First-principles data

According to r2SCAN meta-GGA, KZn(CO3)F in P-6c2 has a NN C–O separation of 1.28 Å, a NN Zn–O separation of 1.99 Å, a NN Zn–F separation of 2.09 Å and a NN K–O separation of 2.76 Å.
At the r2SCAN meta-GGA level, Pt₃NiSi₄ in No. 11 shows a mean coefficient of linear thermal expansion at 1000 K of 10.5 10⁻⁶/K.
At the DFT-LDA level, InN (+4.5% [11̄00]/[0001] shear strain) shows a wavenumber of the lowest-lying optical phonon at the Brillouin zone centre (negative if imaginary) of 85.09 cm⁻¹.
According to r2SCAN meta-GGA, NaGeTeO₅ in No. 15 has a volume per atom of 13.2 A^3/atom.
At the r2SCAN+U level, CrScF₅ in No. 14 shows an a-axis electron effective mass of 2.4 m0, a me*[010] of 2.8 m0 and a me* (⊥ ab) of 17 m0.
According to r2SCAN meta-GGA, YLu2Sc3Pd6 in Immm has a volume per atom of 19.2 A^3/atom.
At the r2SCAN meta-GGA level, InPt₃B in No. 166 shows an unscreened free-carrier plasma energy ħω_p of 5.33 eV, a lowest bare plasma energy over all polarisations of 4.33 eV, a plasmonic quality factor −ε1/ε2 at 633 nm of 0.07, a solar absorptance at zero transmittance of 39 %, a fraction of daylight transmitted by a 10-nm-thick film of 26 % and an energy width ΔE of the hyperbolic window of 0.00 eV.
According to r2SCAN meta-GGA, a Hf₃Ge₂/Si(111) stack has a specific interface energy γi of 0.405 J/m^2.